First-principles data

1. hexagonal ZrNi3Ga2 in P63/mmc, No. 194: r2SCAN meta-GGA resistivity–mean free path product 15.3 10⁻¹⁶ Ω m², best-axis ρλ product 12.1 10⁻¹⁶ Ω m², resistivity × electron MFP, worst axis 31.7 10⁻¹⁶ Ω m², current spin polarization (I_maj − I_min)/(I_maj + I_min) 0.00 %
2. orthorhombic MgAlRhO4 in Imma, No. 74: DD-RSH-CAM with spin-orbit coupling computed DD-RSH-CAM Eg(min. direct) − Eg(fundamental) 0.00 eV
3. cubic Ba4LaTa3O12 in Im-3m, No. 229: r2SCAN meta-GGA computed SOC-corrected band gap 0.00 eV
4. orthorhombic Sr2Cu2In in Cmmm, No. 65: r2SCAN meta-GGA imaginary part of the dielectric constant due to interband transitions at 0.5 eV 65, imaginary part of the dielectric constant due to interband transitions at 0.75 eV 30, imaginary part of the dielectric constant due to interband transitions at 1 eV 20, imaginary part of the dielectric constant due to interband transitions at 1.25 eV 14, imaginary part of the dielectric constant due to interband transitions at 1.5 eV 14, imaginary part of the dielectric constant due to interband transitions at 2 eV 7.0
5. a-Zr0.54Cu0.28Al0.18: r2SCAN meta-GGA (remark: a learned potential made the glass) Kubo-Greenwood dc resistivity at T = 300 K 177 μΩ cm
6. Pm-3m PrCd (100) on top of P-3m1 SrMg2As2 (10-11), fit 3: r2SCAN+rVV10 (remark: this method failed a lab check: work of separation) work of separation 1.05 J/m2
7. cubic Li5Hg4PbSb3 in P-43m, No. 215: r2SCAN+rVV10 calculated density 7.65 g cm⁻³, energy relative to competing phases 98 meV/atom, cohesion energy 2.01 eV/atom, DOS at EF 0.08 per eV per atom
8. Cu2BeSiSe4 in I-42m, N on Se's site, in the growth that favours it most: r2SCAN with HSE06 band edges ΔHf (EF = E_VBM + Eg/2) 1.80 eV
9. Se in place of As at the interface of Au(001) on GaAs(001), 1.56×10¹⁴ per cm²: r2SCAN meta-GGA (remark: a lone dopant may differ; an idealized interface; this method failed its lab check on Si and Ge) dopant-induced shift of the electron Schottky barrier -0.31 eV
10. monoclinic Na2ZnGe2S6 in Cc, No. 9: r2SCAN meta-GGA C44 19.1 GPa, C55 9.2 GPa, C66 17.5 GPa, C15 4.8 GPa, C25 6.7 GPa, C35 4.1 GPa
11. hexagonal Ba4Al3Ge5 in P-6m2, No. 187: r2SCAN meta-GGA worst-axis ρ0λ 88.4 ×10⁻¹⁶ Ω m²
12. RhSi/In2AsP (001) interface: r2SCAN with HSE06 band edges (remark: this method failed a lab check: a barrier's change between two contacts on one III–V crystal; this method failed a lab check: a barrier's change between two nitrides or other such compounds on Si or Ge) n-type Schottky barrier height -0.01 eV, p-type Schottky barrier height 0.76 eV
13. P4/mcc TaTe4(100) on F-43m AlAs(110): r2SCAN+rVV10 with HSE06 band edges (remark: this method failed a lab check: a barrier's change between two metals on one substrate) n-type Schottky barrier height 0.90 eV, p-type Schottky barrier height 1.08 eV
14. CaTi4O8 in P-1: r2SCAN+U and HSE06 highest polar longitudinal optical phonon frequency 779 cm-1
15. Pnma Ca2SiO4 (100)/Fm-3m RbH (110) heterojunction: r2SCAN+rVV10 with HSE06 band edges valence band offset ΔEv (positive if lower in RbH) -1.62 eV, conduction band offset ΔEc (positive if lower in RbH) 0.41 eV
16. BaAuSi in P-6m2, (11-20) surface: r2SCAN meta-GGA surface formation energy 0.78 J/m2
17. BaSi2B2O8 in Pnma: r2SCAN meta-GGA highest lattice vibrational frequency 1218 cm-1, maximum longitudinal phonon frequency at the Gamma point 1218 cm-1, mean phonon frequency 569 cm-1, ΘD from the first moment of the phonon DOS 1092 K, largest gap in the phonon spectrum 32 cm-1, zero-point vibrational energy (ZPVE) 105.8 meV/atom
18. Fe7CrMo12O48 in R3, (10-14) surface, on: cation: r2SCAN+U H2O adsorption energy (ΔE_ads) at a cationic metal or metalloid center -1.22 eV, NH3 adsorption energy (ΔE_ads) at a cationic metal or metalloid center -1.72 eV, H2O adsorption energy minus NH3 adsorption energy on a metal/metalloid cation 0.50 eV
19. orthorhombic Ta2Zn3Al3 in Pmmm, No. 47: r2SCAN meta-GGA ε1 at 633 nm 4.9, imaginary part of the dielectric function at 633 nm 16
20. orthorhombic BaCuAl in Pnma, No. 62: r2SCAN meta-GGA mean atoms-in-molecules (AIM) charge on Ba 1.05 e, mean atoms-in-molecules (AIM) charge on Cu -1.16 e, mean atoms-in-molecules (AIM) charge on Al 0.11 e
21. tetragonal lutetium tellurate in P42/mnm, No. 136: r2SCAN meta-GGA MFP below which phonons contribute 50% of κ_lat at 300 K (r²SCAN, BTE) 76.8 nm, isotropic average of the lattice thermal conductivity tensor at 300 K without isotopic disorder (phonon Boltzmann equation, r2SCAN meta-GGA) 14.18 W m-1 K-1, four-phonon scattering fraction for heat-carrying modes at 300 K from the Boltzmann transport equation with r2SCAN 4.7 %
22. monoclinic Bi10Mo3O24 in C2, No. 5, Mo monovacancy, 4c lattice site at (0.13, 0.96, 0.93) in reduced coordinates: r2SCAN with HSE06 band edges (remark: further charges may be stable; From another starting structure this defect rearranged the whole cell, so a lower form exists, its energies are upper limits, and its levels may be wrong) ZPL (h⁺ capture at q = -3) 1.92 eV, reorganisation energy λ for hole capture by a centre of charge -3 0.93 eV, peak emission energy Eem for hole capture at charge -3 (if radiative) 0.99 eV, spectral width of the emission at T = 300 K (h⁺ capture, initial q = -3) 0.61 eV
23. monoclinic C2H7N4O5PZn in P21/c, No. 14: r2SCAN+rVV10 ratio of bulk to shear moduli (K/G) 2.40, compressional wave velocity 4.87 km s⁻¹, vt 2.52 km s⁻¹, average acoustic velocity 2.82 km s⁻¹, Debye temperature 408 K, κ_min 1.3 W m-1 K-1
24. Cs7LiGe8 in Pa-3: r2SCAN meta-GGA average volume per atom 39.1 Å³/atom
25. LaCuP2 in Fmm2: r2SCAN meta-GGA average volume per atom 19.2 Å³/atom
26. hexagonal Ba3GaN3 in P63/m, No. 176, temp. 600 K: r2SCAN meta-GGA cutoff frequency for 50% of the phonon heat transport 36 cm-1, cutoff frequency for 90% of the phonon heat transport 189 cm-1
27. triclinic Tl2MnScO6 in P1, No. 1: HSE06 hybrid DFT computed min. direct gap 1.65 eV, computed SOC-corrected band gap 1.62 eV
28. monoclinic C14H14Cl2CuN2O in P21, No. 4: r2SCAN+rVV10 nearest-neighbour H–O distance 0.98 Å, nearest-neighbour H–C distance 1.08 Å, nearest-neighbour N–C distance 1.33 Å, closest C–C contact distance 1.36 Å, nearest-neighbour Cu–O distance 1.96 Å, nearest-neighbour H–Cl distance 2.06 Å
29. Ca2CoF7 in Pnma: r2SCAN+U E above hull 16 meV/atom, calculated density 3.37 g cm⁻³
30. tetragonal K2CdSiTe4 in I-42m, No. 121: PET-MAD-S 1.6 (machine-learned potential) average volume per atom 33.3 Å³/atom
31. orthorhombic Ba3GaSb3 in Pnma, No. 62: r2SCAN+rVV10 computed energy gap 0.07 eV
32. orthorhombic LaAu in Pnma, No. 62: SCAN N(E) within ~0.4 eV of EF 0.787 states/eV per atom